First-principles data

Calculations on Co4CuAgAl4 (Pm) with MS-B86bl (remark: another spin order may be lower) yield a total spin moment per formula unit of 4.11 μB.

Calculations on Ca4S3 (R-3m) with rev-vdW-DF2 yield a magnetic moment of 0.00 μB/formula unit.

Calculations on MoRu (Pm-3m) with PBE (remark: another spin order may be lower) yield a total magnetic moment per formula unit of 0.62 μB.

Calculations on Fe2OsBe2Si3 (P4/mmm) with r2SCAN yield a magnetic moment of 0.28 μB/formula unit.

With PBE, we obtain for NaBa2IO6 (P2_1) a net moment per formula unit of 0.00 μB.

Calculations on Sr2La4Bi3O4Te (P4/mmm) with r2SCAN yield a total magnetic moment per formula unit of 0.00 μB.

With r2SCAN, we obtain for Sc6Fe2In (Immm) a total magnetic moment per formula unit of 1.32 μB.

With r2SCANh, we obtain for wolframite-type MnWO4 (remark: in its own antiferromagnetic order) a magnetic moment per formula unit of 0.00 μB.

With r2SCAN+D4, we obtain for As3PO2S4 (P21/m) a total magnetic moment per formula unit of 0.00 μB.

With r2SCAN, we obtain for MnHf5N6 (C2/m) a total magnetic moment of 0.00 μB per formula unit.

Calculations on Fe2SiO4 (Pnma) with r2SCAN+D4 (remark: in its own antiferromagnetic order) yield a net moment m per formula unit of 0.00 μB.

Calculations on V7Si16 (F222) with r2SCAN (remark: the magnetic order is undecided) yield a net moment of 0.63 μB/formula unit.

Calculations on AuICl2 (C222_1) with rev-vdW-DF2 yield a net magnetic moment of 0.00 μB per formula unit.

With HSE06, we obtain for Be2TeSe (I-42d) a magnetic moment of 0.00 μB per formula unit.

Calculations on Ca5Ga2As (I4/mcm) with r2SCAN yield a magnetic moment of 0.81 μB per formula unit.

With PBEsol+SOC, we obtain for HfTiCl6 (Fm-3m) (remark: another spin order may be lower) a net magnetic moment of 1.99 μB per formula unit.